crystal; symmetry; theory; unit-cell volume [Å³]; number of atoms in the cell
orthorhombic Ba₃HfTi₂O₉; Pmm2; r2SCAN; 202.5; 15